Calculated properties

- trigonal Al2SrSi2 in P-3m1: PET-OMAD-S (machine-learned potential) frequency of the lowest Γ-point optical mode (negative values denote imaginary frequencies) 115.6 1/cm, average linear CTE at room temperature 10.86 ppm/K, α_⊥c(300 K) 9.057 ppm/K, c-axis coefficient of thermal expansion (CTE) at room temperature 14.46 ppm/K, mean Gruneisen parameter ⟨γ⟩ (300 K) 1.109, heat capacity at room temperature under constant pressure 112.80 J/(mol K)